First-principles data

cobalt palladium antimonide (CoPdSb) [P4/nmm]; r2SCAN; Drude plasma energy ħΩ_p: 3.07 eV; RMS Fermi velocity: 5.02 ×10⁵ m/s; interconnect figure of merit ρλ: 27.3 ×10⁻¹⁶ Ω m²; lowest free-carrier plasma energy: 2.34 eV; largest principal value of ω_p: 3.37 eV; figure of merit ρλ along the optimal transport axis: 23.6 ×10⁻¹⁶ Ω m²
cubic double perovskite NaBa2OsO6; r2SCAN; bulk modulus: 94 GPa